{"compound": "Ho2SbO2", "space_group": "I4/mmm", "method": "r2SCAN", "Ho-5d N(E_F) per eV per Ho atom": 0.050, "Sb-5s N(E_F) per eV per Sb atom": 0.017, "Sb-5p N(E_F) per eV per Sb atom": 0.45, "O-2p N(E_F) per eV per O atom": 0.011}
{"compound": "strontium scandium niobium oxide (Sr3ScNb2O9)", "space_group": "P-3m1", "method": "r2SCAN", "Sr-4d N(E_F) per eV per Sr atom": 0.053, "Sc-3d N(E_F) per eV per Sc atom": 0.33, "Nb-4d N(E_F) per eV per Nb atom": 1.22, "O-2p N(E_F) per eV per O atom": 0.041}
{"compound": "barium magnesium iridium oxide (Ba3MgIr2O9)", "space_group": "P-3m1", "method": "r2SCAN", "Ba-5d N(E_F) per eV per Ba atom": 0.025, "Ir-5d N(E_F) per eV per Ir atom": 0.63, "O-2p N(E_F) per eV per O atom": 0.14}
{"compound": "Ti-Mo-Mn compound Ti3MoMn", "space_group": "Cmcm", "method": "r2SCAN", "Ti-3d N(E_F) per eV per Ti atom": 1.07, "Mo-4d N(E_F) per eV per Mo atom": 0.46, "Mn-3d N(E_F) per eV per Mn atom": 0.94}
{"compound": "Ta-Mn-Al compound Ta6MnAl6", "space_group": "R-3m", "method": "r2SCAN", "Ta-5d N(E_F) per eV per Ta atom": 0.53, "Mn-3d N(E_F) per eV per Mn atom": 0.65, "Al-3p N(E_F) per eV per Al atom": 0.078}
{"compound": "Mn-Au compound MnAu5", "space_group": "P-62m", "method": "r2SCAN", "Mn-3d N(E_F) per eV per Mn atom": 0.28, "Au-5d N(E_F) per eV per Au atom": 0.072}
{"compound": "zirconium zinc carbide (Zr8ZnC4)", "space_group": "I4/m", "method": "r2SCAN", "Zr-4d N(E_F) per eV per Zr atom": 0.73, "Zn-3d N(E_F) per eV per Zn atom": 0.012, "C-2p N(E_F) per eV per C atom": 0.091}
{"compound": "Au-Zn compound Au2Zn3", "space_group": "Cmcm", "method": "r2SCAN", "Au-5d N(E_F) per eV per Au atom": 0.053, "Zn-3d N(E_F) per eV per Zn atom": 0.005}
{"compound": "dysprosium rhenium boride (Dy2ReB6)", "space_group": "Pbam", "method": "r2SCAN", "Dy-5d N(E_F) per eV per Dy atom": 0.15, "Re-5d N(E_F) per eV per Re atom": 0.79, "B-2p N(E_F) per eV per B atom": 0.082}
{"compound": "InSb2Te4", "space_group": "Cmcm", "method": "r2SCAN+rVV10", "In-5s N(E_F) per eV per In atom": 0.47, "In-5p N(E_F) per eV per In atom": 0.12, "Sb-5s N(E_F) per eV per Sb atom": 0.064, "Sb-5p N(E_F) per eV per Sb atom": 0.20, "Te-5s N(E_F) per eV per Te atom": 0.020, "Te-5p N(E_F) per eV per Te atom": 0.35}
{"compound": "Ba-Rh-Cu compound BaRhCu", "space_group": "P-6m2", "method": "r2SCAN", "Ba-5d N(E_F) per eV per Ba atom": 0.083, "Rh-4d N(E_F) per eV per Rh atom": 0.43, "Cu-3d N(E_F) per eV per Cu atom": 0.14}
{"compound": "U3Ni3Sn4", "space_group": "I-43d", "method": "r2SCAN", "U-6d N(E_F) per eV per U atom": 0.45, "U-5f N(E_F) per eV per U atom": 1.67, "Ni-3d N(E_F) per eV per Ni atom": 0.51, "Sn-5s N(E_F) per eV per Sn atom": 0.022, "Sn-5p N(E_F) per eV per Sn atom": 0.32}
{"compound": "Mn-Co-Ru-Sn compound MnCoRuSn", "space_group": "F-43m", "method": "r2SCAN", "Mn-3d N(E_F) per eV per Mn atom": 0.26, "Co-3d N(E_F) per eV per Co atom": 0.27, "Ru-4d N(E_F) per eV per Ru atom": 0.43, "Sn-5s N(E_F) per eV per Sn atom": 0.019, "Sn-5p N(E_F) per eV per Sn atom": 0.15}
{"compound": "Nb3VO8", "space_group": "Cm", "method": "r2SCAN+U", "Nb-4d N(E_F) per eV per Nb atom": 0.43, "V-3d N(E_F) per eV per V atom": 0.42, "O-2p N(E_F) per eV per O atom": 0.036}
{"compound": "Y-In compound Y3In4", "space_group": "R-3", "method": "r2SCAN", "Y-4d N(E_F) per eV per Y atom": 0.92, "In-5s N(E_F) per eV per In atom": 0.044, "In-5p N(E_F) per eV per In atom": 0.39}
{"compound": "La-Ni-Ag compound La4NiAg3", "space_group": "Pmm2", "method": "r2SCAN", "La-5d N(E_F) per eV per La atom": 1.20, "La-4f N(E_F) per eV per La atom": 0.11, "Ni-3d N(E_F) per eV per Ni atom": 0.31, "Ag-4d N(E_F) per eV per Ag atom": 0.054}